1. ReNi2Ir in I-4m2: DFT (PBE) volumetric mass density 16.17 g/cc, energy relative to competing phases 5 meV/atom, cohesive energy 6.27 eV atom⁻¹, electronic density of states at the Fermi level N(E$_F$) 0.88 per eV per atom
2. FeSi-type RuSi in P213: PET-OMAD-S (machine-learned potential) polycrystalline P-wave velocity 6.241 km/s, aggregate shear-wave velocity V$_S$ 3.301 km/s, Θ$_D$ (elastic) 468.7 K
3. trigonal ordered Ga$_{0.5}$Al$_{0.5}$As in P3m1, no. 156, under 2 GPa pressure: DFT (PBEsol) wavenumber of the lowest-lying optical phonon at the Brillouin zone centre (negative if imaginary) 56.52 cm^-1, average κ$_L$ at 300 K 31.61 W/mK, κ$_L$ (⊥ c, 300 K) 34.02 W/mK, directionally averaged lattice thermal conductivity at 300 K without isotope scattering 32.01 W/mK [observed: Ga0.5Al0.5As (alloy, F-43m) at ambient pressure: thermal conductivity = 11 W/(m K) (alloy)]
4. monoclinic HfTeSe$_2$ in P2$_1$/m, no. 11: hybrid DFT (HSE06) calculated E$_{gap}$ 0.1 eV